Computed values

crystal & symmetry & method & remark & result \\
\hline
BaPt$_{2}$B$_{2}$ & I4/mmm & r²SCAN & - & unit cell volume 177.6 Å³; number of atoms in the cell 10 \\
C15 NaPt$_{2}$ & - & GGA-PBEsol & - & unit cell volume 418.2 Å³; number of atoms in the cell 24; volume per atom 17.43 Å³ \\
CsBrCl2 & P63/mmc & PBEsol+D4 & - & unit cell volume 382.1 Å³; number of formula units Z 2; volume per atom 47.77 Å³ \\
γ-Ca$_{2}$SiO$_{4}$ & - & SevenNet-0 (machine-learned potential) & - & unit cell volume 396.0 Å³; number of atoms in the cell 28; volume per atom 14.14 Å³ \\
Ba$_{3}$(AsO$_{4}$)$_{2}$ & R-3m & r²SCAN & - & unit cell volume (hexagonal axes, Z = 3) 616.6 Å³ \\
Co$_{3}$Ge & P6$_{3}$/mmc & r²SCAN & - & unit cell volume (8 atoms) 90.24 Å³; volume per atom 11.28 Å³ \\
Co$_{3}$Mn$_{4}$O$_{14}$ & Cc & r2SCAN+U+rVV10 & - & unit cell volume 892.9 Å³; number of atoms in the cell 84 \\
Sm$_{4}$Mg$_{13}$Ni$_{4}$Cd$_{3}$ & Amm2 & r²SCAN & - & unit cell volume 1027 Å³; number of formula units Z 2 \\
Na$_{2}$Li$_{2}$HfS$_{2}$O$_{2}$ & C2/m & GGA-PBEsol & - & unit cell volume 262.7 Å³; number of formula units Z 2; volume per atom 14.59 Å³ \\
Mn(NH$_{3}$)S & P2$_{1}$/m & r²SCAN & - & unit cell volume (12 atoms) 163.0 Å³; volume per atom 13.58 Å³ \\
PtCrO$_{2}$ & R-3m & DFT-LDA & not the ground state & unit cell volume (hexagonal axes) 128.0 Å³; number of atoms in the cell 12 \\
ZrWB$_{4}$ & Cmmm & r²SCAN & - & unit cell volume 238.1 Å³; number of formula units Z 4 \\
Pd$_{5}$Cl$_{14}$ & C2 & r2SCAN+rVV10 & - & unit cell volume (Z = 2) 879.7 Å³ \\
LiNiO2 & I41/a & HSE & - & unit cell volume 265.3 Å³; number of formula units Z 8 \\
Nb2CoAl3 & P63/mmc & GGA-PBEsol & - & unit cell volume (Z = 2) 174.1 Å³ \\
BeHg6Te7 & R3m & PET-OMAD-S (machine-learned potential) & - & unit cell volume (hexagonal axes) 1378 Å³; number of atoms in the cell 42 \\
YTl$_{2}$BiSeS$_{3}$ & Pm & r2SCAN+rVV10 & - & unit cell volume 216.0 Å³; number of formula units Z 1 \\
TaNb$_{5}$C$_{6}$ & R32 & r²SCAN & - & unit cell volume (hexagonal axes) 473.3 Å³; number of atoms in the cell 36 \\
Ta$_{4}$W$_{5}$ & P-3m1 & PET-OMAD-S (machine-learned potential) & - & unit cell volume 148.1 Å³; number of formula units Z 1 \\
Ba$_{5}$Sr$_{4}$ & I4/mmm & r²SCAN & - & unit cell volume 1094 Å³; number of formula units Z 2 \\
MgIn$_{2}$GeN$_{4}$ & I-42m & M06-SX & - & unit cell volume (16 atoms) 214.2 Å³ \\
IrPTe & P2$_{1}$3 & r²SCAN & - & unit cell volume 222.8 Å³; number of formula units Z 4 \\
Ca$_{2}$SnGeF$_{8}$ & P4mm & rVV10 & - & unit cell volume 171.2 Å³; number of formula units Z 1; volume per atom 14.27 Å³ \\
BaNi$_{2}$Si & Pmmn & PET-OMat-S (machine-learned potential) & - & unit cell volume 161.2 Å³; number of atoms in the cell 8 \\